Simulation summary

Within SevenNet-0 (machine-learned potential), tetragonal RuSnPb2O6 [P4/mmm] is found to have a volume of the conventional unit cell of 134.6 Å³, a number of atoms in the cell of 10 and a volume per atom of 13.46 Å³.
Within EAM (force field), orthorhombic Cu3Ni2Pt [Amm2] is found to have a volume of the unit cell of 139.2 Å³ and a number of formula units Z of 2.
TiS2 [I41/amd] was studied in r²SCAN+D3(BJ)-ATM, where its unit-cell volume equals 235.1 Å³ and its number of formula units Z equals 4.
Within r²SCAN+D3, cubic FeS2 is found to have a unit-cell volume (12 atoms) of 155.3 Å³.
cubic Rh7Lu4Ge6 [Im-3m] was studied in r²SCAN, where its unit cell volume equals 563.0 Å³ and its number of atoms in the cell equals 34.
Within PET-MAD-S 1.6 (machine-learned potential), Na4MoN2O2 [P-1] is found to have a unit-cell volume of 267.9 Å³ and a number of atoms in the cell of 18.
Within r²SCAN, monoclinic Nb2Sr3As4 [C2/m] is found to have a unit cell volume (Z = 2) of 471.1 Å³.
Within PET-OMat-S (machine-learned potential), L21 FeCo2Si is found to have a volume of the conventional unit cell of 177.3 Å³ and a number of atoms in the cell of 16.
Within rigid-ion Morse (force field), orthorhombic SnTi2O6 [C222] is found to have a unit cell volume of 372.7 Å³, a number of atoms in the cell of 18 and a volume per atom of 20.71 Å³.
tetragonal HgCdS2 [P-4m2] was studied in GGA-PBE, where its conventional cell volume equals 107.4 Å³, its number of formula units Z equals 1 and its volume per atom equals 26.86 Å³.
Within GGA-PBE, hexagonal InPS2 [P-6m2] is found to have a unit cell volume (Z = 1) of 84.45 Å³.
Ti2SiO6 [I-4] was studied in r²SCAN, where its unit cell volume equals 1612 Å³ and its number of formula units Z equals 14.
Within r²SCAN, rhombohedral PbTlRh3Te2 [R-3m] is found to have a unit cell volume (hexagonal axes) of 456.1 Å³, a number of formula units Z of 3 and a volume per atom of 21.72 Å³.
Sc2B [P-3m1] was studied in rVV10, where its cell volume equals 58.15 Å³ and its number of atoms in the cell equals 3.
trigonal Ba3SeTe2 [P-3m1] was studied in GGA-PBEsol, where its cell volume equals 237.6 Å³ and its number of atoms in the cell equals 6.
Within GGA-PBEsol, orthorhombic Ti2S3O [Amm2] is found to have a volume of the conventional unit cell of 194.1 Å³ and a number of formula units Z of 2.
orthorhombic NiNbSi [Cmcm] was studied in r²SCAN, where its unit-cell volume equals 312.2 Å³ and its number of formula units Z equals 8.
triclinic ordered ZrBr1.5Cl2.5 [P1] was studied in PET-MAD-S 1.6+D3(BJ) (machine-learned potential), where its cell volume equals 294.0 Å³ and its number of atoms in the cell equals 10.
monoclinic MgSr2Cl6 [P2_1/c] was studied in r²SCAN+rVV10, where its unit-cell volume (Z = 2) equals 447.8 Å³ and its volume per atom equals 24.88 Å³.
monoclinic ZnGeO3 [C2/m] was studied in rigid-ion Morse (force field), where its volume of the unit cell equals 211.1 Å³ and its number of formula units Z equals 4.
Within r²SCAN, tetragonal Ni9Mn2W [P4/mmm] is found to have a unit cell volume of 136.6 Å³ and a number of formula units Z of 1.
Within MACE-MPA-0+D3(BJ) (machine-learned potential), WMoSe4 [Cm] is found to have a conventional cell volume of 244.8 Å³ and a number of atoms in the cell of 12.
Within r²SCAN, rhombohedral Fe2SrNaO6 [R3] is found to have a unit cell volume (hexagonal axes) of 348.6 Å³, a number of formula units Z of 3 and a volume per atom of 11.62 Å³.
hexagonal Cu2YSi [P6_3/mmc] was studied in r²SCAN+SOC, where its unit cell volume (Z = 2) equals 132.2 Å³.
Within r²SCANh+SOC, monoclinic InBiO3 [Cm] is found to have a cell volume of 160.6 Å³ and a number of atoms in the cell of 10.
Within HSE, orthorhombic Li2GeO3 [P2_12_12_1] is found to have a volume of the conventional unit cell (Z = 4) of 266.1 Å³.
Within r²SCAN, orthorhombic Al5CuPtBa [Imm2] is found to have a volume of the conventional unit cell of 309.0 Å³ and a number of atoms in the cell of 16.
Within r²SCAN+U, CrP2O6 [C2/c] is found to have a conventional cell volume (Z = 8) of 922.3 Å³.
Within r²SCAN, cubic ScSrBa2O6 [Fm-3m] is found to have a volume of the conventional unit cell (40 atoms) of 678.7 Å³.
Within HSE06+D3, rhombohedral ordered In0.5Ga0.5S0.5Se0.5 [R3m] is found to have a volume of the unit cell (hexagonal axes) of 620.2 Å³ and a number of atoms in the cell of 24.
K2NiH4 [I4/mmm] was studied in r²SCAN, where its conventional cell volume (Z = 2) equals 240.7 Å³.
In2SnO5 [Pnma] was studied in r²SCAN+rVV10, where its volume of the conventional unit cell equals 399.0 Å³ and its number of atoms in the cell equals 32.